When MoPt3 (space group Pm-3m) is calculated with SCAN+rVV10, the net magnetic moment is 2.07 μB per formula unit.